First-principles data

chalcopyrite MgSnSb2, vacant Mg site by r²SCAN+rVV10 with HSE06 band edges → (0/2−) thermodynamic transition level above the valence band edge 0.34 eV, (0/2−) thermodynamic transition level below the conduction band edge 0.68 eV
corundum-type Mg4Ta2O9 in P-3c1, Ta on Mg's site, site 4d at 1/3 2/3 0.31 by DD-RSH-CAM → PL band width W(300 K) for hole capture by the +2 state 0.82 eV